Q: What does r2SCAN meta-GGA give for RuRhAl2 in P4/mmm?
A: The atomic volume is 13 Å^3/atom.

Q: What does WC give for sodium bromide in Fm-3m (in the unit cell of NaCl)?
A: The orientationally averaged effective hole mass (harmonic average) is 0.806 m0.

Q: What does PBE+D3(BJ) give for zinc-blende gallium phosphide (remark: doubtful)?
A: The effective mass of electrons is 0.31 m0.
When it is measured, the electron mass is 0.254 m_e (n-type, cyclotron mass, B along [100], pulsed-field cyclotron resonance).

Task: estimate the DFT-LDA result for Sn2CS in P63/mmc (remark: doubtful: it includes the strain energy of another functional's geometry).
Answer: E_form 0.4 eV/atom